Within hybrid DFT (HSE06), Hf1 Mo1 O6 Pa1 (space group #163) is found to have a max abs(m) in Mo atomic spheres of 1.84 μB.